Simulation summary

Formula, Space group, Functional, Volume of the conventional unit cell [Å³], Number of atoms in the cell
CoFeSi4, "P4/mmm, no. 123", r2SCAN, 75.78, 6